Calculated properties

[r2SCAN] orthorhombic Sc₃RhB₂ [Pbcm, No. 57]: unit cell volume (72 atoms) = 1081 Å³
[PBEsol] NbP [I41md]: cell volume V = 124.3 Å³, number of atoms in the cell = 8